{"formula": "tetragonal Fe3Ni4Al", "sg": "I4/mmm", "xc": "r2SCAN with spin–orbit coupling", "m_L(Ni) with spins along the c direction [μ_B]": 0.039, "Ni orbital moment for magnetization along the a axis [μ_B]": 0.033}
{"formula": "Ca2NF", "sg": "Fd-3m", "xc": "r2SCAN meta-GGA", "E above hull [meV/atom]": 0.0, "cohesive energy per atom [eV per atom]": 4.72, "density [g/cc]": 3.07}
{"formula": "tetragonal LaPdGe2Si", "sg": "I4mm", "xc": "optB88-vdW", "N(E) within ~0.2 eV of E_F [states/eV per atom]": 0.273}
{"formula": "cubic LiBC4N4", "sg": "P-43m", "xc": "r2SCAN shifted to the HSE06 gap", "energy at which direct absorption first reaches 10 per micrometre [eV]": 8.16, "coefficient of direct absorption for 589 nm light [per μm]": 0.00, "limiting efficiency of a 0.5-micrometre-thick solar cell based on the direct absorption spectrum [%]": 0.0}
{"formula": "orthorhombic GdMnO3", "sg": "Pnma", "xc": "RPBE", "ΔH_f [eV per atom]": -2.5}
{"formula": "Ca2ScSe3", "sg": "Immm", "xc": "HSE06 hybrid DFT", "Debye characteristic temperature from elastic data [K]": 358.7}
{"formula": "rhombohedral Na2Zn9Al8", "sg": "R-3m", "xc": "r2SCAN meta-GGA", "cell volume per atom [Å³/atom]": 17}
{"formula": "ScMnPdPt", "sg": "F-43m", "xc": "r2SCAN meta-GGA", "L*": 71, "CIELAB a* (+ red, − green)": 9, "colour coordinate b*": 10, "CIELAB chroma C*": 13}
{"formula": "a-Ta–O (28.6 at.% Ta and 71.4 at.% O)", "case": "Ni interstitial defect, mean over sites", "xc": "HSE06 hybrid DFT", "remark": "this method missed its lab check; a learned potential made the glass", "vertical transition level (+3 → +2) relative to the valence band maximum [eV]": 2.27, "E_c − E_vert(+3→+2) [eV]": 2.61, "vertical transition level (+2 → +1) relative to the valence band maximum [eV]": 4.36, "E_c − E_vert(+2→+1) [eV]": 0.52, "vertical transition level (+1 → +2) relative to the valence band maximum [eV]": 2.02, "E_c − E_vert(+1→+2) [eV]": 2.86}
{"formula": "orthorhombic TaNbO5", "sg": "Pnma", "xc": "HSE06, of the electrons alone, at long wavelengths", "Δn": 0.032, "RI": 1.930}
{"formula": "tetragonal AgSc2In", "sg": "P4/mmm", "xc": "HSE12", "calculated energy band gap [eV]": 0.0}
{"formula": "trigonal CdRuTeO6", "sg": "P-31c", "xc": "r2SCAN meta-GGA", "cell volume per atom [Å³/atom]": 12}
{"formula": "cubic HfTiIr6", "sg": "Fm-3m", "xc": "SevenNet-0 (machine-learned potential)", "isotropic shear modulus μ (Hill approximation) [GPa]": 61.55, "E_Hill [GPa]": 172.1, "elastic constant C11 [GPa]": 350.5, "elastic constant C12 [GPa]": 245.3, "elastic constant C44 [GPa]": 68.33, "Poisson's ratio (Hill)": 0.398}
{"formula": "hexagonal YbAuSb", "sg": "P6_3mc", "xc": "r2SCAN with spin–orbit coupling", "remark": "The undoped crystal's own electrons and holes change the coefficient by 10 μV/K or more up to 10²¹ per cm³ at 300 K, up to 10²¹ at 600 K and up to 10²¹ at 900 K, and the second set's often at heavier doping and lower temperature too. Those values, of which some even have their sign reversed, hang on the overlap, and on giving electrons and holes the same relaxation time. r2SCAN can close a real gap", "Seebeck coefficient S of the undoped material at 300 K [μV/K]": -61, "Seebeck coefficient S of the undoped material at 600 K [μV/K]": -102, "Seebeck coefficient S of the undoped material at 900 K [μV/K]": -106}
{"formula": "Mn2Rh3P", "sg": "P-3m1", "xc": "PET-OMat-S (machine-learned potential)", "lowest zone-centre optic mode frequency (negative when imaginary) [cm-1]": -62.72}
{"formula": "tetragonal SrLa2S2F4", "sg": "I4/mmm", "case": "antisite S on the F sublattice, in the growth that favours it most", "xc": "r2SCAN with HSE06 band edges", "ΔH_f (E_F = E_VBM + E_g/2) [eV]": 1.70}